* Mg$_{2}$ZnTe$_{3}$ [Cc, No. 9]: r2SCAN+rVV10 average Bader charge of Mg 1.60 e, average Bader charge of Zn 0.63 e, average Bader charge of Te -1.28 e
* Mg$_{2}$GaVO$_{6}$ [R3, No. 146]: DFT (r2SCAN) average Bader charge of Mg 1.76 e, average Bader charge of Ga 1.95 e, average Bader charge of V 2.35 e, average Bader charge of O -1.30 e
* ScTi$_{2}$SnC [P4/mmm, No. 123]: DFT (r2SCAN) average Bader charge of Sc 1.50 e, average Bader charge of Ti 1.27 e, average Bader charge of Sn -1.74 e, average Bader charge of C -2.30 e
* V$_{6}$AuGa [Pm$\bar{3}$, No. 200]: DFT (r2SCAN) average Bader charge of V 0.54 e, average Bader charge of Au -2.05 e, average Bader charge of Ga -1.18 e
* Ba2Au4Zn3Ge [P-4m2]: DFT (r2SCAN) average Bader charge of Ba 1.33 e, average Bader charge of Au -0.90 e, average Bader charge of Zn 0.31 e, average Bader charge of Ge 0.03 e
* CrRu$_{2}$Zn [P4/mmm, No. 123]: DFT (r2SCAN) average Bader charge of Cr 0.87 e, average Bader charge of Ru -0.58 e, average Bader charge of Zn 0.29 e
* Ba$_{2}$HgBr$_{6}$ [P2$_{1}$/c, No. 14]: r2SCAN+rVV10 average Bader charge of Ba 1.58 e, average Bader charge of Hg 0.72 e, average Bader charge of Br -0.65 e
* C$_{4}$H$_{14}$CoN$_{2}$O$_{6}$P$_{2}$ [C2/c, No. 15]: r2SCAN+rVV10 average Bader charge of N -1.17 e, average Bader charge of H 0.11 e, average Bader charge of Co 1.40 e, average Bader charge of C 0.30 e, average Bader charge of P 3.66 e, average Bader charge of O -1.52 e